Computed values

[r2SCAN+rVV10] trigonal Ga2CuTlBr8 (P-3): ΔE(VB1–VB2) = 0.00 eV
[r2SCAN+rVV10] rhombohedral ZnRb6Cl8 (R-3): ΔE(VB1–VB2) = 0.00 eV